## cubic TaTi7C8 (Fm-3m), 300 K
r2SCAN results
median free path (heat carriers): 93 nm
median speed (heat carriers): 4.7 km/s
median lifetime (heat carriers): 19 ps

## orthorhombic FeLaO3, 600 K
r²SCAN+U results
median free path (heat carriers): 25 nm
median speed (heat carriers): 3.0 km/s
median lifetime (heat carriers): 7.1 ps

## tetragonal ordered Cd0.2Zn0.8Se (I-4m2), 300 K
r2SCAN results
median free path (heat carriers): 78 nm
median speed (heat carriers): 2.0 km/s
median lifetime (heat carriers): 41 ps

## monoclinic W2NdRbO8 (C2/c), 600 K
r2SCAN results
median free path (heat carriers): 7.8 nm
median speed (heat carriers): 2.2 km/s
median lifetime (heat carriers): 3.5 ps

## trigonal Sn2HfBa3O9 (P-3m1), 600 K
r2SCAN results
median free path (heat carriers): 17 nm
median speed (heat carriers): 3.0 km/s
median lifetime (heat carriers): 4.9 ps

## Ba3Al10GeO20 (C2/m), at 300 K
r2SCAN results
median free path (heat carriers): 65 nm
median speed (heat carriers): 3.2 km/s
median lifetime (heat carriers): 18 ps

## defect chalcopyrite Al2CdTe4, 600 K
r²SCAN+rVV10 results
median free path (heat carriers): 38 nm
median speed (heat carriers): 1.7 km/s
median lifetime (heat carriers): 19 ps

## hexagonal Cd3PrP3 (P63/mmc), 300 K
r2SCAN results
median free path (heat carriers): 15 nm
median speed (heat carriers): 2.0 km/s
median lifetime (heat carriers): 7.0 ps

## trigonal AlSiS3 (P-31m), 300 K
r²SCAN+rVV10 results
median free path (heat carriers): 59 nm
median speed (heat carriers): 4.5 km/s
median lifetime (heat carriers): 9.6 ps

## rock-salt ScSe, 600 K
r2SCAN results
median free path (heat carriers): 7.3 nm
median speed (heat carriers): 3.0 km/s
median lifetime (heat carriers): 1.9 ps

## monoclinic ZrHfCa2N4 (P2/m), 600 K
r2SCAN results
median free path (heat carriers): 4.8 nm
median speed (heat carriers): 3.7 km/s
median lifetime (heat carriers): 1.6 ps

## monoclinic MgCaGe2O6 (C2/c), 300 K
r2SCAN results
median free path (heat carriers): 11 nm
median speed (heat carriers): 3.1 km/s
median lifetime (heat carriers): 3.9 ps

## O'3-MnNaO2, 300 K
r²SCAN+U results
median free path (heat carriers): 18 nm
median speed (heat carriers): 3.9 km/s
median lifetime (heat carriers): 4.4 ps

## chalcopyrite ZnSnN2 (I-42d), at 300 K
r2SCAN results
median free path (heat carriers): 180 nm
median speed (heat carriers): 3.5 km/s
median lifetime (heat carriers): 53 ps

## trigonal GaBaGeH (P3m1), 300 K
r2SCAN results
median free path (heat carriers): 34 nm
median speed (heat carriers): 2.0 km/s
median lifetime (heat carriers): 16 ps

## Co3B7O13I (R3c), at 600 K
r²SCAN+U results
median free path (heat carriers): 23 nm
median speed (heat carriers): 3.3 km/s
median lifetime (heat carriers): 8.3 ps